Calculated properties

According to BEEF-vdW, Cs2ZnGe3Se8 (P212121) has a volume of the conventional unit cell of 1920 Å³ and a number of formula units Z of 4.
According to HSE06, Ni10Mg2As3P (C2, no. 5) has a volume of the conventional unit cell of 412.5 Å³ and a number of formula units Z of 2.
At the PET-OMat-S (machine-learned potential) level, GaPtLaN (P4/nmm, no. 129) shows a volume of the conventional unit cell (Z = 2) of 143.5 Å³ and a volume per atom of 17.94 Å³.
At the r²SCAN+U level, gamma′-vanadium pentoxide (Pnma, no. 62) shows a volume of the conventional unit cell of 386.1 Å³, a number of formula units Z of 4 and a volume per atom of 13.79 Å³.
According to HSE06+D3(BJ), HfZrPt2S6Se2 (Cm) has a volume of the conventional unit cell of 482.4 Å³ and a number of formula units Z of 2.
At the r2SCAN level, Fe4Ti3Ge (Im-3m, no. 229) shows a volume of the conventional unit cell of 195.7 Å³ and a number of formula units Z of 2.
According to LDA, mercury sulfide (P6_3mc, no. 186) has a volume of the conventional unit cell of 301.6 Å³ and a number of formula units Z of 6.
At the TPSS level, Cd2MgSSe2 (Imm2, no. 44) shows a volume of the conventional unit cell (12 atoms) of 328.7 Å³.